We ran PET-OMat-S (machine-learned potential) on Hf₂SnC MAX phase and found that its ΔEf is -0.81 eV per atom.